DFT results

crystal & symmetry & method & remark & result \\
\hline
Sc6PtAuIn4 intermetallic & I4/mmm, no. 139 & SG4 & - & volume of the conventional unit cell (24 atoms) 494.7 Å³; volume per atom 20.61 Å³ \\
zirconium boride (Zr3B4) & Immm, no. 71 & MACE-MPA-0 (machine-learned potential) & - & volume of the unit cell 170.3 Å³; number of atoms in the cell 14; volume per atom 12.16 Å³ \\
sodium iron bromide (NaFeBr3) & Ama2, no. 40 & r²SCAN+U+rVV10 & - & cell volume V (Z = 4) 602.6 Å³ \\
Ca2MgN2 & Cc & r²SCAN+D4 & - & volume of the conventional unit cell (20 atoms) 319.6 Å³ \\
rock-salt SrSe & Fm-3m & SevenNet-0 (machine-learned potential) & - & unit cell volume (Z = 4) 250.3 Å³ \\
Mg4VO5 & C2/m & r²SCAN+U & - & volume of the conventional unit cell (Z = 2) 189.2 Å³; volume per atom 9.460 Å³ \\
AlB4N3P2 & Cm & GGA-PBEsol & - & cell volume V (20 atoms) 173.9 Å³ \\
CsOs2O6 & Fd-3m & PBE+D3 & - & unit cell volume 1061 Å³; number of atoms in the cell 72 \\
strontium tin hydride (Sr2SnH8) & C2/m, no. 12 & GGA-PBEsol & - & volume of the unit cell (22 atoms) 313.8 Å³ \\
Np4SO3 & Pm-3m, no. 221 & r²SCAN & doubtful & volume of the conventional unit cell 136.6 Å³; number of atoms in the cell 8 \\
NaCl-type ScS & - & r²SCAN+rVV10 & - & conventional cell volume 140.0 Å³; number of formula units Z 4 \\
Y2MgRu2 intermetallic & C2/c, no. 15 & r²SCAN & - & conventional cell volume (20 atoms) 425.8 Å³ \\